GaRu2Sc4Zn in R-3m, No. 166 | r2SCAN | mean Sc Bader volume: 10.8 Å3 | mean Ru Bader volume: 26.8 Å3 | mean Zn Bader volume: 19.6 Å3 | mean Ga Bader volume: 21.9 Å3
Ag5In2Zn2 in P-1, No. 2 | r2SCAN | mean Ag Bader volume: 18.6 Å3 | mean Zn Bader volume: 14.7 Å3 | mean In Bader volume: 19.4 Å3
K2NaRuF6 in P21/c | r2SCAN | mean K Bader volume: 18.9 Å3 | mean Na Bader volume: 7.4 Å3 | mean Ru Bader volume: 12.0 Å3 | mean F Bader volume: 14.8 Å3
barium monotelluride (BaTe) in P63/mmc, No. 194 | r2SCAN+rVV10 | mean Ba Bader volume: 30.0 Å3 | mean Te Bader volume: 57.3 Å3
NaGa2PaCl8 in P2/m | r2SCAN+rVV10 | mean Na Bader volume: 10.0 Å3 | mean Ga Bader volume: 24.5 Å3 | mean Pa Bader volume: 17.7 Å3 | mean Cl Bader volume: 34.2 Å3
ZnMoO4 in C2/m | r2SCAN | mean Zn Bader volume: 8.8 Å3 | mean Mo Bader volume: 10.9 Å3 | mean O Bader volume: 15.1 Å3
Si4Tb2Ti3 in P41212, No. 92 | r2SCAN | mean Tb Bader volume: 16.8 Å3 | mean Ti Bader volume: 11.6 Å3 | mean Si Bader volume: 23.3 Å3
AgFeLa3 in C2/m, No. 12 | r2SCAN | mean La Bader volume: 30.6 Å3 | mean Fe Bader volume: 22.9 Å3 | mean Ag Bader volume: 32.5 Å3
AsMg3P in P21/m, No. 11 | r2SCAN+rVV10 | mean Mg Bader volume: 7.0 Å3 | mean As Bader volume: 48.9 Å3 | mean P Bader volume: 50.0 Å3
ScZrRuRh in P4mm | r2SCAN | mean Sc Bader volume: 10.2 Å3 | mean Zr Bader volume: 12.9 Å3 | mean Ru Bader volume: 22.4 Å3 | mean Rh Bader volume: 22.4 Å3
Ag2BeCl4 in I-42m | r2SCAN+rVV10 | mean Ag Bader volume: 19.4 Å3 | mean Be Bader volume: 1.8 Å3 | mean Cl Bader volume: 26.0 Å3
Zn2Sn2As3P in C2 | r2SCAN+rVV10 | mean Zn Bader volume: 15.7 Å3 | mean Sn Bader volume: 23.8 Å3 | mean As Bader volume: 29.3 Å3 | mean P Bader volume: 27.2 Å3
ScSe4Ti2 in C2/m, No. 12 | r2SCAN | mean Sc Bader volume: 10.8 Å3 | mean Ti Bader volume: 10.9 Å3 | mean Se Bader volume: 29.3 Å3
Ag3Al2Mg in P4/mmm, No. 123 | r2SCAN | mean Mg Bader volume: 6.1 Å3 | mean Ag Bader volume: 24.1 Å3 | mean Al Bader volume: 11.0 Å3
InMg2Pd3 in P-3m1, No. 164 | r2SCAN | mean Mg Bader volume: 5.6 Å3 | mean Pd Bader volume: 23.2 Å3 | mean In Bader volume: 17.1 Å3
Ga5Ni3Zr2 in Cmc21, No. 36 | r2SCAN | mean Zr Bader volume: 14.2 Å3 | mean Ni Bader volume: 14.9 Å3 | mean Ga Bader volume: 15.3 Å3
mercury(II) telluride (HgTe) in P3221, No. 154 | r2SCAN+rVV10 | mean Hg Bader volume: 27.1 Å3 | mean Te Bader volume: 34.6 Å3
Ag4Ga2In in Cmmm, No. 65 | r2SCAN | mean Ag Bader volume: 18.7 Å3 | mean In Bader volume: 21.6 Å3 | mean Ga Bader volume: 17.2 Å3
C14H16N4O3 in P-1 | r2SCAN+rVV10 | mean C Bader volume: 7.8 Å3 | mean H Bader volume: 6.0 Å3 | mean O Bader volume: 16.8 Å3 | mean N Bader volume: 13.1 Å3
AgIrLa3 in P-1, No. 2 | r2SCAN | mean La Bader volume: 27.2 Å3 | mean Ir Bader volume: 31.2 Å3 | mean Ag Bader volume: 35.0 Å3
Er3CoSi3 in C2/m | r2SCAN | mean Er Bader volume: 16.5 Å3 | mean Co Bader volume: 15.5 Å3 | mean Si Bader volume: 22.6 Å3
Na2Pa2Te5 in Cmce, No. 64 | r2SCAN+rVV10 | mean Na Bader volume: 10.5 Å3 | mean Pa Bader volume: 22.4 Å3 | mean Te Bader volume: 42.3 Å3
CuZr4Te8 in F-43m | r2SCAN+rVV10 | mean Cu Bader volume: 16.6 Å3 | mean Zr Bader volume: 15.3 Å3 | mean Te Bader volume: 38.7 Å3
Ag4Ba2In3Mg in P-4m2, No. 115 | r2SCAN | mean Ba Bader volume: 28.9 Å3 | mean Mg Bader volume: 10.4 Å3 | mean Ag Bader volume: 29.5 Å3 | mean In Bader volume: 27.6 Å3
Cd2Cs2F7Tl in I4/mmm, No. 139 | r2SCAN | mean Cs Bader volume: 34.6 Å3 | mean Tl Bader volume: 28.5 Å3 | mean Cd Bader volume: 13.6 Å3 | mean F Bader volume: 15.2 Å3
B2BaLaO6 in R-3, No. 148 | r2SCAN | mean Ba Bader volume: 25.5 Å3 | mean La Bader volume: 19.2 Å3 | mean B Bader volume: 1.7 Å3 | mean O Bader volume: 18.1 Å3
Sn3Y4Zn in Pmm2, No. 25 | r2SCAN | mean Y Bader volume: 18.4 Å3 | mean Zn Bader volume: 29.5 Å3 | mean Sn Bader volume: 37.1 Å3
CsNaPtSb2 in Cmcm, No. 63 | r2SCAN+rVV10 | mean Cs Bader volume: 36.9 Å3 | mean Na Bader volume: 10.9 Å3 | mean Pt Bader volume: 27.7 Å3 | mean Sb Bader volume: 40.4 Å3
Cs4O8P2Pd in P-1, No. 2 | r2SCAN | mean Cs Bader volume: 36.7 Å3 | mean Pd Bader volume: 21.7 Å3 | mean P Bader volume: 3.0 Å3 | mean O Bader volume: 17.7 Å3
Ga2PdRh in P4/mmm, No. 123 | r2SCAN | mean Rh Bader volume: 16.4 Å3 | mean Pd Bader volume: 16.7 Å3 | mean Ga Bader volume: 11.7 Å3
AlLa2MnS6 in P21/c, No. 14 | r2SCAN | mean La Bader volume: 20.1 Å3 | mean Mn Bader volume: 10.4 Å3 | mean Al Bader volume: 4.9 Å3 | mean S Bader volume: 25.9 Å3
CaLa6Zn5 in Cmmm, No. 65 | r2SCAN | mean Ca Bader volume: 17.1 Å3 | mean La Bader volume: 27.6 Å3 | mean Zn Bader volume: 30.1 Å3